Cs3Ag3P2 [#166] by r2SCAN+D3(BJ)-ATM+SOC => cell volume (hexagonal axes, 24 atoms) 745.6 Å³, volume per atom 31.07 Å³
YbB12 (ytterbium dodecaboride) [#225] by r2SCAN => cell volume 415.7 Å³, number of formula units Z 4
Au (gold) [#229] by r2SCAN => cell volume 35.33 Å³, number of atoms in the cell 2
HfTeSe4 [#10] by r2SCAN+rVV10 => cell volume (Z = 1) 160.7 Å³, volume per atom 26.78 Å³
Sc3Ni2Cu [#164] by r2SCAN+rVV10 => cell volume (Z = 2) 190.3 Å³, volume per atom 15.86 Å³
RaTe (radium telluride) [#225] by HSE06 => cell volume 378.8 Å³, number of formula units Z 4
CsInS2 [#15] by HSE06 => cell volume (Z = 16) 2088 Å³
Ca2HfZrN4 [P2/m] by r2SCAN => cell volume (8 atoms) 105.0 Å³
Au6Zn8Ga [#148] by r2SCAN => cell volume (hexagonal axes) 775.7 Å³, number of formula units Z 3
LuS3 [#63] by r2SCAN+rVV10 => cell volume 299.4 Å³, number of atoms in the cell 16, volume per atom 18.71 Å³
Rb2AgNbSe4 [#70] by PBE => cell volume 2196 Å³, number of atoms in the cell 64
EuGe2 (europium digermanide) [#191] by LDA => cell volume 63.87 Å³, number of formula units Z 1
MgZnHg2S4 [#121] by HISS => cell volume 369.5 Å³, number of formula units Z 2
Hg5BeSe2Te4 [P3m1] by r2SCAN+rVV10 => cell volume 368.7 Å³, number of formula units Z 1
ScNb2B4 [Immm] by BEEF-vdW => cell volume 150.6 Å³, number of formula units Z 2
Pt2Ni3 [C2/m] by PET-OMat-S (machine-learned potential) => cell volume (10 atoms) 128.7 Å³, volume per atom 12.87 Å³
CuGaVO5 [#62] by r2SCAN+U => cell volume (32 atoms) 380.2 Å³
CdZn4Te5 [#166] by PET-OMAD-S (machine-learned potential) => cell volume (hexagonal axes, 30 atoms) 704.4 Å³
FeIr4Mg3 [#123] by HSE06 => cell volume (8 atoms) 114.4 Å³
In2Ga4As3Sb3 [#157] by PBEsol => cell volume 328.2 Å³, number of atoms in the cell 12, volume per atom 27.35 Å³
L12 TiPt3 [#221] by PET-OMAD-S (machine-learned potential) => cell volume 59.20 Å³, number of atoms in the cell 4, volume per atom 14.80 Å³
NiAl2 [#71] by PBEsol => cell volume 78.86 Å³, number of atoms in the cell 6
V2OCl4 [P42/m] by r2SCAN+U+rVV10 => cell volume 280.1 Å³, number of atoms in the cell 14
CaZn3SeTe3 [R3m] by r2SCAN => cell volume (hexagonal axes, 24 atoms) 726.9 Å³
Lu4SnC2Sb [#187] by BEEF-vdW => cell volume 166.5 Å³, number of formula units Z 1
WMo2Cr [#99] by MACE-MPA-0 (machine-learned potential) => cell volume (4 atoms) 59.18 Å³
PtSnSb [#31] by LDA => cell volume 137.3 Å³, number of atoms in the cell 6, volume per atom 22.88 Å³
Ta4WCr [P4/mmm] by SevenNet-l3i5 (machine-learned potential) => cell volume 100.4 Å³, number of formula units Z 1
Ba5Ru2O9Br2 [P63/mmc] by r2SCAN => cell volume (36 atoms) 763.2 Å³
MnP-type NiSi [Pnma] by LDA => cell volume 92.75 Å³, number of atoms in the cell 8, volume per atom 11.59 Å³
TaTiRu2 [#123] by PET-OMat-S (machine-learned potential) => cell volume 61.24 Å³, number of formula units Z 1, volume per atom 15.31 Å³
SbI3 (antimony triiodide) [#162] by BEEF-vdW => cell volume 381.4 Å³, number of formula units Z 2